Computed values

We ran r2SCAN+rVV10 on cubic Ca(110) on orthorhombic CaNb2O4(100) (remark: this method failed a lab check: work of separation) and found that its work of separation is 1.31 J/m².

When cubic AuZn(100) on tetragonal BaTiO3(100) is calculated with r2SCAN+rVV10 (remark: this method failed a lab check: work of separation), the work of separation is 1.28 J/m².

We ran r2SCAN+rVV10 on orthorhombic NiB(110) on cubic FeCo(110) and found that its work of separation is 3.76 J/m², its shortest distance across is 2.24 Å and its contact potential is -0.249 eV.

When orthorhombic PtSi(011) on tetragonal Bi2O2Se(112) is calculated with r2SCAN+rVV10 (remark: this method failed a lab check: work of separation), the work of separation is 1.87 J/m².